Simulation summary

Within DFT-r2SCAN, Ni2Zn11 [I-43m, No. 217] is found to have a cell volume V of 684.8 Å³ and a number of atoms in the cell of 52.
Mn3Fe4Co [P2/m, No. 10] was studied in DFT-PBEsol, where its unit-cell volume (8 atoms) equals 85.91 Å³.
Within SevenNet-0 (machine-learned potential), Cd5S4Te [I-4, No. 82] is found to have a cell volume V (20 atoms) of 559.3 Å³.
Within DFT-PBEsol, Mo7Co6 [R-3m, No. 166] is found to have a unit-cell volume (hexagonal axes) of 496.2 Å³ and a number of formula units Z of 3.
AgSe6Cl2 [P-1] was studied in r²SCAN+rVV10, where its volume of the unit cell equals 227.6 Å³ and its number of formula units Z equals 1.
Within r²SCAN+rVV10, In4BiTe2 [I4_1/amd, No. 141] is found to have a cell volume of 905.8 Å³, a number of atoms in the cell of 28 and a volume per atom of 32.35 Å³.
Within DFT-PBE, LaCoGe [P4/nmm] is found to have a volume of the unit cell of 125.2 Å³ and a number of atoms in the cell of 6.
Cs2Pb2SeS2 [C2/m] was studied in r²SCAN+rVV10, where its unit cell volume (14 atoms) equals 487.8 Å³.
Within DFT-PBE, Ni3Al4 [P4/mmm, No. 123] is found to have a unit-cell volume of 94.22 Å³ and a number of formula units Z of 1.
Within optB86b-vdW, SnBrF [P2_1/m, No. 11] is found to have a volume of the conventional unit cell (6 atoms) of 154.4 Å³ and a volume per atom of 25.73 Å³.
Within DFT-HSE06, Sr3As2 [Immm] is found to have a volume of the conventional unit cell of 404.1 Å³ and a number of formula units Z of 2.
Within DFT-r2SCAN, Na2LiBO3 [P2_1/m, No. 11] is found to have a volume of the unit cell of 190.5 Å³, a number of atoms in the cell of 14 and a volume per atom of 13.61 Å³.
CsInCl2 [C2/c, No. 15] was studied in DFT-r2SCAN, where its cell volume (16 atoms) equals 593.5 Å³.
TlIF6 [R-3m] was studied in SevenNet-l3i5 (machine-learned potential), where its conventional cell volume (hexagonal axes) equals 463.2 Å³, its number of formula units Z equals 3 and its volume per atom equals 19.30 Å³.
zircon-type yttrium orthoarsenate [I4_1/amd, No. 141] was studied in DFT (LDA), where its unit cell volume (Z = 4) equals 303.1 Å³.
CsMo6Te7 [R-3] was studied in r²SCAN+rVV10, where its unit cell volume (hexagonal axes) equals 2347 Å³ and its number of atoms in the cell equals 84.